DFT results

- NaYCl4 in P-1, No. 2: the RPA on the volume (on r2SCAN's orbitals) volume by the RPA 24.36 Å³ per atom